First-principles data

When copper cobalt tin sulphide (Cu2CoSnS4) (Fmm2, #42) is calculated with GGA-PBEsol, the total moment μ_tot is 0.00 μB per formula unit.
We ran r²SCAN on O52Sn27 (P2/m, #10) and found that its magnetic moment per formula unit is 0.00 μB.
When Co4Pt3Mn2 (C2/m) is calculated with r²SCAN (remark: another spin order may be lower), the total spin moment per formula unit is 16.29 μB.
We ran r²SCAN on Mn2Nb Laves phase and found that its magnetic moment is 0.00 μB/formula unit.
When AsI2RbSr2 (Pmmn, #59) is calculated with r²SCAN, the magnetic moment per formula unit is 0.00 μB.
When ScSiSe (P4/nmm) is calculated with r²SCAN, the total moment μ_tot is 0.00 μB per formula unit.
We ran RPBE on NbO4Ti (P-4m2, #115) (remark: another spin order may be lower) and found that its total spin moment per formula unit is 0.94 μB.
When Al6La2Ni9Zn2 (R-3m, #166) is calculated with r²SCAN, the total magnetic moment is 0.00 μB/formula unit.
We ran r²SCAN on La2MgMnO6 (R-3, #148) (remark: other calculations of this phase find no net moment) and found that its total moment μ_tot is 3.0 μB per formula unit.
We ran r²SCAN on Hg4Li3Mg (Im-3m, #229) and found that its net magnetic moment is 0.00 μB/formula unit.
We ran r²SCAN on Fe2Ga2S5 (P6_3/mmc, #194) (remark: not the ground state) and found that its net magnetic moment is 8.00 μB per formula unit.
When AuCu2Rh (P4/mmm, #123) is calculated with r²SCAN, the net moment m per formula unit is 0.00 Bohr magnetons.
When LuGa31O48 (R3) is calculated with B3LYP, the magnetic moment is 0.00 μB per formula unit.
When Ba2ClCo4O7 (P-1, #2) is calculated with r2SCAN+U, the total moment μ_tot is 5.00 μB per formula unit.
When spinel CuRh2S4 (Fd-3m) is calculated with SCAN, the total spin moment is 0.00 μB/formula unit.
We ran r2SCANh on Ag40InS32Sb7 (Cm, #8) and found that its magnetic moment per formula unit is 0.00 μB.
When BaIn3Zn (I4mm, #107) is calculated with r²SCAN, the total spin moment is 0.00 μB/formula unit.
We ran r²SCAN on B2N2SnZr4 (P-6m2, #187) and found that its magnetic moment per formula unit is 0.00 μB.
We ran r²SCAN on Y9Fe4Ni2 (P-1) and found that its total spin moment is 0.00 μB/formula unit.
We ran r²SCAN on GaH7RbSm (I4/mmm, #139) (remark: 4f moments left out) and found that its magnetic moment is 0.00 μB per formula unit.
We ran r2SCAN+U+rVV10 on Br7Fe3I (P1, #1) and found that its net magnetic moment is 0.00 μB/formula unit.
When Ca2O5Tl2 (Cmcm, #63) is calculated with GGA-PBE, the total spin moment is 0.00 μB/formula unit.
We ran r²SCAN on NbS (P4/nmm) and found that its magnetic moment is 0.00 μB per formula unit.
When zinc-blende InSb (F-43m) is calculated with r2SCAN+rVV10, the net moment per formula unit is 0.00 μB.
We ran GGA-PBEsol on erbium vanadate (ErVO4) (I4_1/a, #88) (remark: other calculations of this phase find no net moment) and found that its total spin moment is 3.0 μB per formula unit.
We ran r2SCAN+U+rVV10 on BiFe3O6 (P2_12_12_1, #19) and found that its magnetic moment is 0.00 μB/formula unit.
When BiCs3Se4 (Pnma, #62) is calculated with r2SCAN+rVV10, the total magnetic moment is 0.00 μB per formula unit.
When Cr23C6 (Fm-3m) is calculated with HSE06+D3, the total magnetic moment is 4.07 μB/formula unit.
When CLa16O72Si23 (Cm, #8) is calculated with r²SCAN, the magnetic moment per formula unit is 0.00 μB.
When Na3Ca2NpSe6 (C2/m) is calculated with r2SCAN+rVV10, the magnetic moment per formula unit is 0.00 μB.
We ran r²SCAN on BeCd3O4 (Pmn2_1, #31) and found that its magnetic moment is 0.00 μB per formula unit.
We ran GGA-PBE on B10Cr4Si2V3 (Cmmm, #65) and found that its total spin moment is 0.00 μB/formula unit.